{"formula": "PdCu4Zn15", "sg": "P4/mmm", "xc": "r2SCAN meta-GGA", "unit cell volume [Å³]": 265.0, "number of formula units Z": 1, "volume per atom [Å³]": 13.25}
{"formula": "Zr4BS3", "sg": "Cmmm", "xc": "r2SCAN meta-GGA", "volume of the unit cell (16 atoms) [Å³]": 279.2}
{"formula": "Co2O(CO3)2", "sg": "C2", "xc": "r2SCAN+U", "volume of the unit cell (66 atoms) [Å³]": 1093, "volume per atom [Å³]": 16.56}
{"formula": "Cd2SrSb2", "sg": "P-3m1", "xc": "r2SCAN+rVV10", "unit cell volume (Z = 1) [Å³]": 151.1, "volume per atom [Å³]": 30.21}
{"formula": "ZrW3S7Te", "sg": "P3m1", "xc": "r2SCAN+D3(BJ)", "unit cell volume [Å³]": 237.4, "number of atoms in the cell": 12}
{"formula": "LiIr3", "sg": "P4/mmm", "xc": "SevenNet-l3i5 (machine-learned potential)", "volume of the conventional unit cell (4 atoms) [Å³]": 56.50}
{"formula": "Ba", "sg": "Fm-3m", "xc": "r2SCAN meta-GGA", "conventional cell volume (4 atoms) [Å³]": 268.3}
{"formula": "cubic Gd2O3", "xc": "r2SCAN meta-GGA", "unit-cell volume (Z = 16) [Å³]": 1260, "volume per atom [Å³]": 15.75}